Simulation summary

Ho3InS6 (space group No. 58) | r²SCAN shifted to the HSE06 gap | refractive index in the long-wavelength limit: 2.67 | electronic part of the relative permittivity (εel): 7.12 | refractive index at a wavelength of 589 nm: 2.88 | birefringence in the long-wavelength limit: 0.085 | birefringence Δn at 589 nm: 0.140 | E_onset (direct absorption, α = 1/μm): 2.45 eV
CuHfInS2Se (space group No. 63) | r²SCAN shifted to the HSE06 gap | refractive index in the long-wavelength limit: 3.09 | electronic part of the relative permittivity (εel): 9.52 | refractive index at a wavelength of 589 nm: 3.49 | birefringence in the long-wavelength limit: 0.145 | birefringence Δn at 589 nm: 0.301 | E_onset (direct absorption, α = 1/μm): 1.59 eV
Cs3O6PuRb2 (space group No. 12) | r²SCAN shifted to the HSE06 gap | refractive index in the long-wavelength limit: 1.91 | electronic part of the relative permittivity (εel): 3.64 | refractive index at a wavelength of 589 nm: 1.98 | birefringence in the long-wavelength limit: 0.035 | birefringence Δn at 589 nm: 0.043 | νd: 16
C8H8F6N2O4S2 (space group No. 9) | r²SCAN+rVV10 shifted to the HSE06 gap | refractive index in the long-wavelength limit: 1.60 | electronic part of the relative permittivity (εel): 2.55 | refractive index at a wavelength of 589 nm: 1.62 | birefringence in the long-wavelength limit: 0.069 | birefringence Δn at 589 nm: 0.075 | νd: 47
Br6In2LaNa (space group No. 146) | r²SCAN+rVV10 shifted to the HSE06 gap | refractive index in the long-wavelength limit: 1.97 | electronic part of the relative permittivity (εel): 3.87 | refractive index at a wavelength of 589 nm: 2.04 | birefringence in the long-wavelength limit: 0.032 | birefringence Δn at 589 nm: 0.036 | νd: 17
Ca2N2O11Ti6 (space group No. 8) | r²SCAN shifted to the HSE06 gap | refractive index in the long-wavelength limit: 2.26 | electronic part of the relative permittivity (εel): 5.09 | refractive index at a wavelength of 589 nm: 2.35 | birefringence in the long-wavelength limit: 0.178 | birefringence Δn at 589 nm: 0.207 | νd: 19
HgMgO8S2 (space group No. 12) | r²SCAN shifted to the HSE06 gap | refractive index in the long-wavelength limit: 1.67 | electronic part of the relative permittivity (εel): 2.78 | refractive index at a wavelength of 589 nm: 1.68 | birefringence in the long-wavelength limit: 0.085 | birefringence Δn at 589 nm: 0.094 | νd: 53
AgBaF7Fe (space group No. 9) | r²SCAN+U shifted to the HSE06 gap | refractive index in the long-wavelength limit: 1.62 | electronic part of the relative permittivity (εel): 2.64 | refractive index at a wavelength of 589 nm: 1.65 | birefringence in the long-wavelength limit: 0.117 | birefringence Δn at 589 nm: 0.141 | νd: 27
CeF2LaSe2 (space group No. 99) | r²SCAN shifted to the HSE06 gap | refractive index in the long-wavelength limit: 2.34 | electronic part of the relative permittivity (εel): 5.46 | refractive index at a wavelength of 589 nm: 2.48 | birefringence in the long-wavelength limit: 0.172 | birefringence Δn at 589 nm: 0.273 | E_onset (direct absorption, α = 1/μm): 2.07 eV
CsNaLiSb (space group P21/m) | r²SCAN+rVV10 shifted to the HSE06 gap | refractive index in the long-wavelength limit: 2.54 | electronic part of the relative permittivity (εel): 6.44 | refractive index at a wavelength of 589 nm: 3.18 | birefringence in the long-wavelength limit: 0.082 | birefringence Δn at 589 nm: 0.366 | E_onset (direct absorption, α = 1/μm): 1.60 eV
C15H12BrClN2O3 (space group No. 9) | r²SCAN+rVV10 shifted to the HSE06 gap | refractive index in the long-wavelength limit: 1.88 | electronic part of the relative permittivity (εel): 3.55 | refractive index at a wavelength of 589 nm: 1.98 | birefringence in the long-wavelength limit: 0.520 | birefringence Δn at 589 nm: 0.656 | νd: 9.5
Ag8Se6Si argyrodite (space group No. 31) | r²SCAN shifted to the HSE06 gap | refractive index in the long-wavelength limit: 2.96 | electronic part of the relative permittivity (εel): 8.74 | refractive index at a wavelength of 589 nm: 3.12 | birefringence in the long-wavelength limit: 0.054 | birefringence Δn at 589 nm: 0.073 | E_onset (direct absorption, α = 1/μm): 1.05 eV
Bi2Fe2O9PbTi (space group No. 35) | r²SCAN+U shifted to the HSE06 gap | refractive index in the long-wavelength limit: 2.35 | electronic part of the relative permittivity (εel): 5.52 | refractive index at a wavelength of 589 nm: 2.45 | birefringence in the long-wavelength limit: 0.022 | birefringence Δn at 589 nm: 0.025 | νd: 17
C4H18CaCl2O8 (space group No. 15) | r²SCAN+rVV10 shifted to the HSE06 gap | refractive index in the long-wavelength limit: 1.57 | electronic part of the relative permittivity (εel): 2.45 | refractive index at a wavelength of 589 nm: 1.58 | birefringence in the long-wavelength limit: 0.032 | birefringence Δn at 589 nm: 0.032 | νd: 66
C5H9Cl5MoNO2 (space group P21) | r²SCAN+rVV10 shifted to the HSE06 gap | refractive index in the long-wavelength limit: 1.77 | electronic part of the relative permittivity (εel): 3.13 | refractive index at a wavelength of 589 nm: 1.80 | birefringence in the long-wavelength limit: 0.077 | birefringence Δn at 589 nm: 0.087 | νd: 32
Np4O11Sc4 (space group No. 6) | r²SCAN shifted to the HSE06 gap | refractive index in the long-wavelength limit: 2.64 | electronic part of the relative permittivity (εel): 6.95 | refractive index at a wavelength of 589 nm: 2.72 | birefringence in the long-wavelength limit: 0.237 | birefringence Δn at 589 nm: 0.410 | E_onset (direct absorption, α = 1/μm): 1.21 eV